DFT results

| compound | space group | case | functional | heat of solution of Cu [eV] | heat of solution of Cu at saturation [eV] | change of volume by one atom of Cu [Å³] | excess of the heat at saturation over that from the element [eV] |
|---|---|---|---|---|---|---|---|
| Ta3B4 | Immm | dilute Cu solute | r²SCAN | 1.42 | 1.42 | 7.5 | 0.00 |
| Hf5Re24 | I-43m | dilute Cu solute | r²SCAN | 0.64 | 0.64 | -5.6 | 0.00 |
| CSiZr<sub>3</sub> | Cmcm, orthorhombic | copper dissolved at low concentration | r²SCAN | 0.19 | 0.33 | 0.3 | 0.14 |